HSE06 gives the (001) surface of Ba3Cr2O8 [C2] (ending in Ba over 3 O, from the bulk band edges) an E_vac − E_VBM of 3.60 eV.
r²SCAN gives Ba2HfO2S2 [I4/mmm, no. 139] (300 K) a median speed of heat-carrying phonons along the highest-κ direction of 1.8 km s⁻¹ and a median relaxation time of heat-carrying phonons along the highest-κ direction of 4.0 ps.
Boltzmann equation in PET-MAD, on a structure that the potential relaxed and DFT didn't gives Cu2HgTiTe4 [P-42m, no. 111] (temperature: 300) a MLIP-BTE fraction of phonon thermal conductivity arising from intermode tunneling at 300 K of 3.54 %, a four-phonon scattering fraction for heat-carrying phonons at 300 K (BTE, MLIP) of 22.5 %, a Λ50 at 300 K (phonon BTE, MLIP) of 46.5 nm, a lattice contribution to the a-axis thermal conductivity at 300 K (MLFF + BTE) of 1.41 W m-1 K-1, a κph,b (300 K, MLIP + BTE) of 1.41 W m-1 K-1 and a phonon thermal conductivity along the c axis at 300 K from the BTE with an ML potential of 1.20 W m-1 K-1.
r²SCAN+rVV10 gives a film of V3Sb(100) on AuSn4(001) a work per unit area to separate the interface into two free surfaces of 2.45 J/m2, a minimum interfacial distance of 2.65 Å and a contact potential difference Φ(film) − Φ(substrate) of -0.841 eV.
r²SCAN+rVV10 shifted to the HSE06 gap gives C2H12BI3N2 [P2_1/m, no. 11] a long-wavelength index of refraction of 2.46, an electronic contribution to the dielectric constant of 6.06, a real refractive index (589 nm) of 2.02, an optical birefringence (λ → ∞) of 1.809, a refractive-index anisotropy at 589 nm of 1.493 and a direct optical absorption onset E_onset at 1 μm⁻¹ of 1.82 eV.
r²SCAN gives TaRu2P [Pnma, no. 62] an optical dielectric constant (real part, 633 nm) of 22 and an imaginary dielectric function ε2(633 nm) of 32.
HSE06 predicts that KLi2PS4 [I-42m, no. 121] has a theoretical band gap of 3.53 eV.
PBEsol predicts that Rh2CoGe [I4/mmm, no. 139] has a volume of 12.8 A^3/atom.
r²SCAN gives MgAgAuIn [F-43m, no. 216] a modulus of rigidity (G) of 21.3 GPa, an elastic modulus (E) of 59.2 GPa, a Poisson's coefficient ν of 0.39, a volumetric mass density of 9.92 g/cm^3, a bulk modulus B of 91.2 GPa and a universal anisotropy index (5G_V/GR + KV/KR − 6) of 13.
r²SCAN predicts that Sc2TaPt9 [P4/mmm, no. 123] has a 3d orbital population per Sc atom (occupied states) of 1.8, a mean energy of the filled scandium 3d states measured from the Fermi level of -3.26 eV, a 5d orbital population per Ta atom (occupied states) of 3.7, a mean energy of the filled tantalum 5d states measured from the Fermi level of -4.21 eV, a 5d orbital population per Pt atom (occupied states) of 9.0 and a mean energy of the filled platinum 5d states measured from the Fermi level of -3.66 eV.
r²SCAN gives V2O5 [Cc, no. 9] an elastic tensor component C44 of 12.9 GPa, an elastic tensor component C55 of 39.4 GPa, an elastic tensor component C66 of 44.9 GPa, an elastic tensor component C15 of -41.4 GPa, an elastic tensor component C25 of -0.8 GPa and an elastic tensor component C35 of -28.5 GPa.
HSE06 gives the (10-10) surface of Cs3In2Br9 [P63/mmc] (ending in half a plane of Cs over Br, from the bulk band edges) an E_vac − E_VBM of 6.83 eV.
HSE06 gives the (110) surface plane of Zn2Ti3O8 [C2/m, no. 12] (O-terminated, with O and Zn beneath, from the bulk band edges) an E_vac − E_VBM of 7.65 eV.
HSE06 + SOC predicts that AlAsSb (Sb fraction 0.5625)/InGaAs (In fraction 0.6875), (110) orientation, at the in-plane lattice constant of InP has a conduction-band edge of the second layer above that of the first layer of -0.882 eV, a valence-band edge of the first layer above that of the second layer of -0.017 eV, a theoretical band gap Eg of the first layer of 1.399 eV and a theoretical band gap Eg of the second layer of 0.500 eV.
r²SCAN, Reuss's bound at 300 K gives BaRh6B4 [P6/mmm] a r2SCAN Reuss-averaged bulk modulus at 300 K of 177.1 GPa.
r²SCAN+rVV10 gives Ba4In2Te2S5 [P4/mbm, no. 127] an energy above hull (E_hull) of 0.0 meV atom⁻¹, a cohesive energy Ec of 4.46 eV per atom, a volumetric mass density of 5.13 g/cm^3 and a formation energy with SOC of -1.796 eV per atom.
r²SCAN+U gives CuMgAs2O7 [P21/c] a volume of 12.0 A^3/atom.
r²SCAN gives CaIrF6·2H2O [P2_1/c, no. 14] a Curie-Weiss temperature θCW of -0.24 K.
HSE06 + SOC gives free holes in TiFeRhAl [F-43m, no. 216] a Seebeck coefficient α for a doping density of 1e+18/cm³ at 300 K of 501 μV K⁻¹, a Seebeck coefficient α for a doping density of 1e+19/cm³ at 300 K of 307 μV K⁻¹, a Seebeck coefficient α for a doping density of 1e+20/cm³ at 300 K of 137 μV K⁻¹ and a Seebeck coefficient α for a doping density of 1e+21/cm³ at 300 K of 34 μV K⁻¹.
r²SCAN+U gives the (10-11) surface of Na2Mn3Cl8 [R-3m] (ending in half a plane of Cl over Na, from the bulk band edges) an E_vac − E_VBM of 7.28 eV.
r²SCAN predicts that Sc4ZrZn [P4/mmm] has a PDOS(EF) of scandium 3d orbitals per eV per atom of Sc of 1.11, a PDOS(EF) of zirconium 4d orbitals per eV per atom of Zr of 1.04 and a PDOS(EF) of zinc 3d orbitals per eV per atom of Zn of 0.020.
HSE06 gives a cadmium vacancy (VCd) in CdZnTe2 [Cm, no. 8] (site at 0.24 0 0.91, multiplicity 2, Wyckoff letter a) a trap level Et − Ev (2+/1+) of 0.16 eV, a trap depth Ec − Et (2+/1+) of 1.68 eV, a trap level Et − Ev (1-/2-) of 0.65 eV and a trap depth Ec − Et (1-/2-) of 1.19 eV.
r²SCAN+rVV10 shifted to the HSE06 gap predicts that Cs2Pt3USe6 [Fmmm] has a na(589 nm) of 2.93, a refractive index at 589 nm for light polarized along b of 2.62 and a refractive index nc at 589 nm of 2.89.
r²SCAN gives CoRhIr6 [P4/mmm] a (ρλ)_max (worst transport axis) of 8.82 ×10⁻¹⁶ Ω m².
r²SCANh gives MgNi3Fe5Cr3O16 [Cm, no. 8] a band gap calculated with the r2SCANh hybrid functional of 2.16 eV and a minimum direct gap minus fundamental gap from r2SCANh of 0.11 eV.
r²SCAN+rVV10 gives MgCl2·H2O [Pnma] a vib. free energy (50 K) of 131 meV atom⁻¹, a vib. free energy (100 K) of 129 meV atom⁻¹, a vib. free energy (200 K) of 117 meV atom⁻¹, a vib. free energy (298 K) of 98 meV atom⁻¹, a vib. free energy (600 K) of 7 meV atom⁻¹ and a vib. free energy (1000 K) of -163 meV atom⁻¹.
r²SCAN+rVV10 predicts that a film of RuSb2(101) on NaH(100) has a work per unit area to separate the interface into two free surfaces of 0.86 J/m2, a minimum interfacial distance of 1.69 Å and an interface dipole potential of 2.59 eV.
r²SCAN with HSE06 band edges predicts that C on O's site in SrAs2O6 [P-31m] (in the growth that favours it most) (remark: further charges may be stable) has a formation energy with the Fermi level at midgap of 5.53 eV.
HSE06 gives TlMnUS3 [Cmcm, no. 63] a theoretical band gap of 0.10 eV.
RPA+ on r²SCAN's orbitals predicts that interstitial chlorine (Cl_i) diffusion in wurtzite AlN (singly positive) (remark: this method missed its lab check) has a three-dimensional diffusion barrier of 1.56 eV.
PBEsol predicts that KClF2 [C2/m, no. 12] has an E_f of -1.73 eV per atom.
r²SCAN+rVV10 predicts that a film of Pt(111) on InBi(001), lattice match 2 has a work per unit area to separate the interface into two free surfaces of 1.73 J/m2, a minimum interfacial distance of 2.62 Å and a contact potential difference Φ(film) − Φ(substrate) of 1.36 eV.